[r²SCAN] Nb4Co2C in Fd-3m: elastic constant C11 = 353 GPa, elastic constant C12 = 148 GPa, elastic constant C44 = 99.1 GPa
[r²SCAN] monoclinic Y2Co2SnSiC in Cm, #8: elastic constant C11 = 211 GPa, elastic constant C12 = 54.4 GPa, elastic constant C13 = 55.8 GPa, elastic constant C22 = 202 GPa, elastic constant C23 = 98.1 GPa, elastic constant C33 = 174 GPa
[r2SCAN+rVV10] triclinic C18H17Cl2NO5 in P1, #1: elastic constant C45 = 2.2 GPa, elastic constant C46 = 0.6 GPa, elastic constant C56 = -1.9 GPa
[r²SCAN] Pt2SnSb in P-6m2: elastic constant C11 = 190 GPa, elastic constant C12 = 128 GPa, elastic constant C13 = 97.5 GPa, elastic constant C33 = 273 GPa, elastic constant C44 = 44.7 GPa